When Au on La's site in amorphous La2O3 is calculated with HSE (remark: this method failed its lab check; a learned potential made the glass), the σ[ε(+1/0)] over sites, level referenced to the VBM is 0.16 eV, the σ[ε(0/-1)] over sites, level referenced to the VBM is 0.37 eV, the σ[ε(-1/-2)] over sites, level referenced to the VBM is 0.37 eV and the σ[ε(0/-2)] over sites, level referenced to the VBM is 0.36 eV.